HSE06 with spin–orbit coupling run on Zn2VO3(PO4) (space group Cm), holes finished: Seebeck coefficient α for a doping density of 1e+18/cm³ at 600 K = 676 uV/K, Seebeck coefficient α for a doping density of 1e+19/cm³ at 600 K = 478 uV/K, Seebeck coefficient α for a doping density of 1e+20/cm³ at 600 K = 283 uV/K, Seebeck coefficient α for a doping density of 1e+21/cm³ at 600 K = 118 uV/K
DFT-r2SCAN run on ZnS(110)/Ti3Cu4 interface finished: interfacial energy = -0.87 J/m2
DFT-r2SCAN run on Cu1 Hf1 Rh1 (space group Cmcm) finished: computed SOC-corrected band gap = 0.00 eV
r2SCAN+U run on Cr1 F1 O4 P1 (space group P-1) finished: zz component of the P electric-field-gradient tensor in its principal axis system = -1.02 ×10²¹ V/m², ηQ(P) = 0.82, zz component of the F electric-field-gradient tensor in its principal axis system = 14.3 ×10²¹ V/m², ηQ(F) = 0.38